intermetallic TiPt₈ (I4/mmm, #139) / r²SCAN / elastic constant C11 393 GPa / elastic constant C12 180 GPa / elastic constant C13 224 GPa / elastic constant C33 351 GPa / elastic constant C44 114 GPa / elastic constant C66 73.3 GPa
intermetallic NiPt₄Cu₄ (I4/mmm, #139) / r²SCAN / total magnetic moment per atom 0.00 μB/atom
Tl on InAlP2(001) / r²SCAN with HSE06 band edges (remark: this method failed a lab check: a barrier's change between two contacts on one III–V crystal; this method failed a lab check: a barrier's change between two nitrides or other such compounds on Si or Ge) / Schottky barrier Φn 1.40 eV / Schottky barrier Φp 0.83 eV
intermetallic Hf₂NiGa₃ (Cm, #8) / r²SCAN / E_f -0.57 eV per atom
La₃BS₆ (Cmc2₁, #36) / r²SCAN / elastic constant C11 99.0 GPa / elastic constant C12 42.6 GPa / elastic constant C13 46.6 GPa / elastic constant C22 90.7 GPa / elastic constant C23 39.1 GPa / elastic constant C33 115 GPa
half-Heusler ScPtSb, point defect N_Sb, at the chemical potential limit most favorable to the defect / r²SCAN with HSE06 band edges (remark: further charges may be stable) / defect formation energy at the valence band maximum (q = -1) 5.47 eV / defect formation energy at the valence band maximum (q = -2) 5.74 eV / defect formation energy at the valence band maximum (q = -3) 6.20 eV / defect formation energy at the valence band maximum (q = -4) 6.74 eV
Ta7Cr6 (R-3m) / PBEsol / E_f -0.04 eV per atom
Sr4LaIn5 (P4/mmm) / r²SCAN / interband ε2 at 0.5 eV 48 / interband ε2 at 0.75 eV 23 / interband ε2 at 1 eV 21 / interband ε2 at 1.25 eV 20 / interband ε2 at 1.5 eV 21 / interband ε2 at 2 eV 14
Ba₃LaNb₃O₁₂ (barium lanthanum niobium oxide) (R3m, #160) / r²SCAN / ab-plane effective electron mass 1.4 m_e / me*[001] 23 m_e
NiSiAsO (P4/nmm) / r²SCAN / interband ε2 at 3 eV 13 / interband ε2 at 5 eV 5.5
AgZn₂AlS₄ (silver zinc aluminum sulfide) (I-42m, #121), at a temperature of 600 K / r²SCAN / cubic anharmonic force as a percentage of the harmonic force at classical thermal displacements 29 / Γ_4ph as a percentage of Γ_total for heat-carrying phonons 35 / percentage of κ_lat carried by phonon coherences 9
K₄Ag₃Br₁₀ (potassium silver bromide) (I4/mmm, #139) / r²SCAN+rVV10 / real dielectric function ε1(633 nm) 0.18 / imaginary part of the dielectric constant at a wavelength of 633 nm 1.3
In₂GaAsBi₂ (Imm2, #44) / LDA / volume 31.5 Å^3/atom
intermetallic Rh₂In₃ (Immm, #71) / r²SCAN / 450 nm reflectance 40 % / 550 nm reflectance 42 % / 633 nm reflectance 50 % / 650 nm reflectance 52 %
BiCuS₂(100) (Pnma)/AgScSe₂(10-14) (P-3m1) stack, lattice match 2 / r²SCAN+rVV10 / ideal work of separation (W_sep) 0.802 J/m2 / shortest distance across the interface 2.46 Å / interface dipole potential -0.661 eV
Nd₄HgS₂ (neodymium mercury sulfide) (R-3m, #166) / r²SCAN / volume 28.4 Å^3/atom
collinsite (Ca₂Mg(PO₄)₂·2H₂O), point defect N_O, crystallographic site 2i, (x, y, z) = (0.07, 0.95, 0.28) / r²SCAN with HSE06 band edges / charge-state transition level (+1/0) referenced to the VBM 1.64 eV / charge-state transition level (+1/0) under the CBM 5.84 eV / charge-state transition level (0/-1) referenced to the VBM 3.06 eV / charge-state transition level (0/-1) under the CBM 4.42 eV
CaMg₂Bi₂(0001) (P-3m1)/Cs₂Se₃(110) (Cmc2₁) heterojunction / r²SCAN+rVV10 with HSE06 band edges / valence band offset of CaMg₂Bi₂ with respect to Cs₂Se₃ 1.47 eV / conduction band offset of CaMg₂Bi₂ with respect to Cs₂Se₃ 0.400 eV
VWO₅ (vanadium tungsten oxide) (P4/n, #85) / PET-OMat-S (machine-learned potential) / volume 15.1 Å^3/atom
Ca₂AgSi₃ (calcium silver silicide) (Fddd, #70) / r²SCAN / ⟨V_Bader⟩(Ca) 14.3 Å^3 / ⟨V_Bader⟩(Ag) 25.9 Å^3 / ⟨V_Bader⟩(Si) 24.8 Å^3
ordered inverse spinel Mn₂TiO₄, (001) surface plane / r²SCAN / r2SCAN molecular adsorption energy of CH₄ -0.11 eV
Nb2Ni3Co (R-3m) / PET-MAD-S 1.6 (machine-learned potential) / lowest Γ-point phonon frequency excluding acoustic modes (imaginary reported as negative) -30.21 cm^-1
ZnMnAs₂O₇ (P2₁/c, #14) / r²SCAN+U shifted to the HSE06 gap / RI at 589 nm (44° from the c axis) 1.83 / index of refraction at 589 nm along a principal axis tilted 17° from a 1.85 / n (E ∥ b, λ = 589 nm) 1.86
ilmenite-type NiTiO₃, -1% uniaxial strain parallel to [0001] / PBEsol+DMFT / largest persistent d-electron local moment in the paramagnet 1.853 Bohr magnetons / max. instantaneous d moment 1.897 Bohr magnetons
C₇H₁₁ClN₂O₂S (P-1, #2) / r²SCAN+rVV10 / energy above the ground-state hull 233 meV per atom / atomisation energy per atom 4.42 eV per atom / density 1.57 g cm⁻³
post-titanite CaGe₂O₅, at a temperature of 300 K / r²SCAN / intragrain lattice thermal conductivity along a for a grain size of 100 nm 4.2 W m⁻¹ K⁻¹ / lattice contribution to the thermal conductivity along b within one grain of size 100 nm 6.9 W m⁻¹ K⁻¹ / lattice thermal conductivity κL of an individual 100 nm crystallite along the c axis 7.4 W m⁻¹ K⁻¹
intermetallic ZrAgSn (P-62m, #189) / LDA / E_f -0.25 eV per atom
C₁₂H₁₈O₂S (C2, #5) / r²SCAN+rVV10 / me* (DOS) 3.5 m_e / electron effective density of states (Nc) at 300 K 1.6e+20 per cm³ / spacing of the two lowest CBs 0.31 eV / effective hole mass 33 m_e / hole DOS effective mass 12 m_e / effective density of states for holes at T = 300 K 1.1e+21 per cm³
Li7Ag2 (P-31m) / rSCAN / N(E) within ~0.2 eV of EF 0.336 states/eV per atom
La₂CuScS₅ (lanthanum copper scandium sulfide) (Pnma, #62) / r²SCAN / shortest Cu–S bond length 2.26 Å / shortest Sc–S bond length 2.55 Å / shortest La–S bond length 2.91 Å
Ni6IrZn2 (C2/m), 193Ir Mössbauer spectrum / r²SCAN / isomer shift (IS) at the Ir site relative to Ir metal 1.27 mm/s
LiAlSnO₄ (lithium aluminum tin oxide) (Imma, #74) / r²SCAN / volume 10.7 Å^3/atom